DFT results

DFT-r2SCAN gives tetragonal Pd4CuAg3 (I4/mmm, #139) an imaginary part of the interband dielectric function at 0.5 eV of 3.9, an imaginary part of the interband dielectric function at 0.75 eV of 13, an imaginary part of the interband dielectric function at 1 eV of 19, an imaginary part of the interband dielectric function at 1.25 eV of 19, an imaginary part of the interband dielectric function at 1.5 eV of 17 and an imaginary part of the interband dielectric function at 2 eV of 14.
DFT-r2SCAN gives orthorhombic Ti2NbMo3 (Imma, #74) an imaginary part of the interband dielectric function at 0.5 eV of 120, an imaginary part of the interband dielectric function at 0.75 eV of 49, an imaginary part of the interband dielectric function at 1 eV of 30, an imaginary part of the interband dielectric function at 1.25 eV of 28, an imaginary part of the interband dielectric function at 1.5 eV of 17 and an imaginary part of the interband dielectric function at 2 eV of 18.